First-principles data

According to DFT (PBEsol), a substitutional Ca impurity at the Ti site (Ca_Ti) in Ti-Cu-Al compound TiCu2Al in Fm-3m, #225 (1 in 8) has a substitution energy of 0.72 eV.
According to rev-vdW-DF2, a substitutional Sb impurity at the N site (Sb_N) (site 4 of 6) in AlB2N3 in Pm, #6 (1 in 36) (remark: doubtful: it includes the strain energy of another functional's geometry) has a substitution energy of 9.89 eV.
At the hybrid DFT (HSE06) level, a substitutional Li impurity at the Pd site (Li_Pd) in calcium palladium germanide (CaPd4Ge2) in P4_2/mnm, #136 (1 in 16) shows a substitution energy of 0.41 eV.
According to PET-OMat-S+D3(BJ) (machine-learned potential), a substitutional Sr impurity at the K site (Sr_K) in KTe3O6F in R-3, #148 (1 in 4) has a substitution energy of -2.24 eV.
At the hybrid DFT (HSE06) level, Nb substituting for Cr in CrO2F2 in P21/c (1 in 8) (remark: doubtful: it includes the strain energy of another functional's geometry) shows a substitution energy of -2.43 eV.
According to DFT (r2SCAN), a substitutional Al impurity at the Si site (Al_Si) in scandium silicide (Sc3Si2) in P4/mbm, #127 (1 in 12) has a substitution energy of 1.15 eV.
At the DFT (r2SCAN) level, Cu substituting for Pt (site 2 of 4) in CaY3Pt8 in P3m1 (1 in 24) shows a substitution energy of 0.71 eV.
According to DFT (r2SCAN), a substitutional Cu impurity at the Fe site (Cu_Fe) in β-LiFePO4 (1 in 4) (remark: doubtful: the reference from which the result counts may be unsound) has a substitution energy of 1.08 eV.
According to PET-MAD-S 1.6 (machine-learned potential), a substitutional Si impurity at the Cu site (Si_Cu) in L10 AuCu (1 in 16) has a substitution energy of 0.48 eV.
At the DFT (r2SCAN) level, a substitutional Br impurity at the F site (Br_F) (site 3 of 6) in a sheet of niobium silver fluoride (Nb2AgF12) (1 in 24) shows a substitution energy of 1.47 eV.
According to MACE-MPA-0 (machine-learned potential), a substitutional Pd impurity at the Ge site (Pd_Ge) (next to 3 Co and 6 Ti) in titanium cobalt germanide (TiCoGe) in P31m, #157 (1 in 9) (remark: doubtful) has a substitution energy of 1.44 eV.
According to mBEEF, a substitutional Bi impurity at the Ag site (Bi_Ag) in wurtzite-stannite Ag2HgSnSe4 (1 in 8) (remark: doubtful: it includes the strain energy of another functional's geometry) has a substitution energy of 1.08 eV.
At the AM05 level, a substitutional In impurity at the Cu site (In_Cu) in åkermanite-type Sr2CuSi2O7 (1 in 4) (remark: doubtful: it includes the strain energy of another functional's geometry) shows a substitution energy of -2.69 eV.
According to hybrid DFT (HSE06), S substituting for O (3-fold site) in CaPt2AuO6 in C2/m (1 in 18) (remark: doubtful: it includes the strain energy of another functional's geometry) has a substitution energy of 1.23 eV.
At the PET-OMat-S (machine-learned potential) level, a substitutional Ir impurity at the Cu site (Ir_Cu) in chalcopyrite-type CuPN2 (1 in 10) shows a substitution energy of 3.49 eV.
According to hybrid DFT (HSE06), a substitutional S impurity at the Cl site (S_Cl) in Tl3ClBr2 in C2/m, #12 (1 in 5) (remark: doubtful: this method may have relaxed the cell to another structure than the given one) has a substitution energy of 2.86 eV.
According to hybrid DFT (HSE06), a substitutional Sn impurity at the Zn site (Sn_Zn) in zinc telluride (ZnTe) in P6_422, #181 (1 in 12) has a substitution energy of 1.26 eV.
According to r²SCAN+SOC, Se substituting for As (site 2 of 2) in In7As2Sb5 in P1 (1 in 4) (remark: doubtful: it includes the strain energy of another functional's geometry) has a substitution energy of -0.09 eV.
According to DFT (r2SCAN), a substitutional Si impurity at the Sb site (Si_Sb) in zirconium vanadium antimonide (Zr6VSb2) in P31m, #157 (1 in 6) has a substitution energy of 0.29 eV.
According to hybrid DFT (HSE06), a substitutional Al impurity at the Sn site (Al_Sn) (6-fold site) in Ni-Sn compound Ni3Sn2 in C2/m, #12 (1 in 12) has a substitution energy of -0.52 eV.
According to DFT (r2SCAN), a substitutional Sc impurity at the Ta site (Sc_Ta) in barium lanthanum tantalum oxide (Ba2LaTaO6) in R-3, #148 (1 in 4) has a substitution energy of 4.74 eV.
According to DFT (r2SCAN), a substitutional Pb impurity at the In site (Pb_In) in Mg-In-Ga compound Mg7In2Ga2 in C2/m, #12 (1 in 6) has a substitution energy of 0.19 eV.
At the DFT (r2SCAN) level, a substitutional Br impurity at the Se site (Br_Se) in B1 PbSe (1 in 16) shows a substitution energy of 0.15 eV.
According to PBEsol+D3(BJ), a substitutional Se impurity at the O site (Se_O) in alpha-PbO2-type GeO2 (1 in 16) (remark: doubtful: it includes the strain energy of another functional's geometry) has a substitution energy of 6.14 eV.
According to DFT (r2SCAN), a substitutional Ag impurity at the Ir site (Ag_Ir) in Ir-Rh-Co-Al compound IrRhCoAl3 in P4mm, #99 (1 in 4) has a substitution energy of 2.44 eV.
According to MACE-MPA-0 (machine-learned potential), a substitutional Ti impurity at the vanadium site (Ti_V) in vanadium molybdenum boride (V2MoB6) in P6/mmm, #191 (1 in 6) has a substitution energy of -1.24 eV.
According to PET-OMat-S (machine-learned potential), Ca substituting for Mg (2-fold site) in BaMg5Au2 in Immm (1 in 20) has a substitution energy of 0.09 eV.
According to DFT (r2SCAN), a substitutional Lu impurity at the Zr site (Lu_Zr) in zirconium sulfide (ZrS) in P4/nmm, #129 (1 in 16) has a substitution energy of -0.69 eV.
At the GAM level, a substitutional Si impurity at the In site (Si_In) (next to 4 As) in In4AlN2As3 in Cm, #8 (1 in 12) shows a substitution energy of -0.49 eV.
At the DFT (r2SCAN) level, a substitutional Mn impurity at the Se site (Mn_Se) (3-fold site) in Bi2Se3O10 in C2/c, #15 (1 in 6) shows a substitution energy of -2.32 eV.
At the DFT (PBEsol) level, a substitutional Ag impurity at the Zn site (Ag_Zn) in magnesium cadmium zinc telluride (MgCd2ZnTe4) in Pm, #6 (1 in 4) shows a substitution energy of 1.18 eV.
At the hybrid DFT (HSE06) level, a substitutional Mg impurity at the vanadium site (Mg_V) in MAX-phase V2GaC (1 in 16) (remark: doubtful: it includes the strain energy of another functional's geometry) shows a substitution energy of 2.04 eV.